Cs2SiSe2S in C2/m
functional: r2SCAN+rVV10
conventional cell volume: 845.3 Å³
number of formula units Z: 4

MnVSiO5 in Cc
functional: r2SCAN+U
conventional cell volume (Z = 4): 367.0 Å³

zinc tin nitride in P-6m2
functional: optB88-vdW
conventional cell volume: 62.57 Å³
number of formula units Z: 1

Sr2Ag4Sb3As in P-4m2
functional: r2SCAN+rVV10
conventional cell volume: 247.6 Å³
number of formula units Z: 1
volume per atom: 24.76 Å³

ZnO in R3m
functional: SevenNet-0+D3(BJ) (machine-learned potential)
conventional cell volume (hexagonal axes, Z = 15): 364.5 Å³

BaRh2Sn in R-3m
functional: MACE-MPA-0 (machine-learned potential)
conventional cell volume (hexagonal axes, 12 atoms): 312.6 Å³

Na2V3O8 in P4bm
functional: PBE+U
conventional cell volume: 413.7 Å³
number of formula units Z: 2
volume per atom: 15.91 Å³

HfSi2C3 in P6_3mc
functional: GGA-PBEsol
conventional cell volume (12 atoms): 144.4 Å³

ScTi2PtN in I4/mcm
functional: GGA-PBEsol
conventional cell volume (Z = 4): 282.7 Å³
volume per atom: 14.14 Å³

SO2 in I41/amd
functional: LDA
conventional cell volume: 126.4 Å³
number of atoms in the cell: 12

Ni6B2Sn5 in P-62m
functional: GGA-PBE
conventional cell volume (13 atoms): 194.3 Å³

Al2PAs in Cm
functional: GGA-PBEsol
conventional cell volume: 346.4 Å³
number of formula units Z: 4
volume per atom: 21.65 Å³

Ni12Sn3Si in P4/mmm
functional: r²SCAN
conventional cell volume: 192.2 Å³
number of atoms in the cell: 16
volume per atom: 12.01 Å³

L10-ordered MnGa
functional: MACE-MPA-0 (machine-learned potential)
conventional cell volume (Z = 1): 27.62 Å³

BiScSb2S6 in R3m
functional: LDA
conventional cell volume (hexagonal axes, Z = 3): 674.9 Å³

In2GaSeS3 in P3m1
functional: r2SCAN+D3(BJ)
conventional cell volume (Z = 1): 172.6 Å³

LiLuO2 in P3m1
functional: PBE0
conventional cell volume (4 atoms): 50.00 Å³

MgAl2Se4 in P-42m
functional: r²SCAN
conventional cell volume (7 atoms): 176.6 Å³

Ta2O5 in Cm
functional: r²SCAN
conventional cell volume (42 atoms): 536.8 Å³
volume per atom: 12.78 Å³

Ir3Ag in P4/mmm
functional: GGA-PBEsol
conventional cell volume: 58.72 Å³
number of formula units Z: 1

Y6C2Te3S in C2/m
functional: r²SCAN
conventional cell volume: 558.7 Å³
number of formula units Z: 2

niobium monocarbide in P-6m2
functional: OFR2
conventional cell volume: 23.02 Å³
number of atoms in the cell: 2

MoCo in Pm-3m
functional: GGA-PBE
conventional cell volume: 27.01 Å³
number of formula units Z: 1

Mg2Al2O5 in P-1
functional: r²SCAN
conventional cell volume (36 atoms): 340.6 Å³
volume per atom: 9.460 Å³

NaSrBiO4 in P4122
functional: HSE
conventional cell volume: 471.5 Å³
number of formula units Z: 4
volume per atom: 16.84 Å³

GeSnS3Se in P3m1
functional: LDA
conventional cell volume (6 atoms): 125.3 Å³

sodium aluminum fluoride in P2_1/c
functional: r²SCAN
conventional cell volume (20 atoms): 230.6 Å³
volume per atom: 11.53 Å³

TiV3Ru2Si4 in Amm2
functional: PET-OMat-S (machine-learned potential)
conventional cell volume (Z = 2): 278.0 Å³
volume per atom: 13.90 Å³

Mn3Pd7 in C2/m
functional: r²SCAN
conventional cell volume (Z = 2): 297.2 Å³

In2Al2As3Sb in R3m
functional: GFN1-xTB (tight binding)
conventional cell volume (hexagonal axes): 602.5 Å³
number of formula units Z: 3

Ni2In3 in P-3m1
functional: GGA-PBEsol
conventional cell volume (5 atoms): 86.62 Å³

Li2UZrO6 in R3
functional: r²SCAN
conventional cell volume (hexagonal axes, 30 atoms): 354.0 Å³